compound; space group; functional; result
Y2PdSn; P2_1/m; r2SCAN; "Pd-site V_zz 13.0 ×10²¹ V/m²; electric field gradient asymmetry η at the palladium nucleus 0.35; Pd quadrupolar coupling magnitude 207 MHz; highest nuclear quadrupole resonance frequency of palladium 60.7 MHz; Sn-site V_zz -4.02 ×10²¹ V/m²; electric field gradient asymmetry η at the tin nucleus 0.16"
Sr2Rh5Si4; Fmmm; r2SCAN; "Sr-site V_zz 5.75 ×10²¹ V/m²; electric field gradient asymmetry η at the strontium nucleus 0.67; Sr quadrupolar coupling magnitude 42.4 MHz; highest nuclear quadrupole resonance frequency of strontium 6.81 MHz; Si-site V_zz -3.78 ×10²¹ V/m²; electric field gradient asymmetry η at the silicon nucleus 0.80"
NaIn(BF4)2; P-3; r2SCAN; "Na-site V_zz -0.34 ×10²¹ V/m²; electric field gradient asymmetry η at the sodium nucleus 0.00; Na quadrupolar coupling magnitude 0.844 MHz; highest nuclear quadrupole resonance frequency of sodium 0.422 MHz; In-site V_zz 0.27 ×10²¹ V/m²; electric field gradient asymmetry η at the indium nucleus 0.00"
SrMgCu2H6; C2/c; r2SCAN; "Sr-site V_zz 3.60 ×10²¹ V/m²; electric field gradient asymmetry η at the strontium nucleus 0.25; Sr quadrupolar coupling magnitude 26.5 MHz; highest nuclear quadrupole resonance frequency of strontium 4.40 MHz; Mg-site V_zz -1.55 ×10²¹ V/m²; electric field gradient asymmetry η at the magnesium nucleus 0.39"